DFT results

PtHg (P4/mmm) by OFR2 -> volume of the conventional unit cell (2 atoms) 34.58 Å³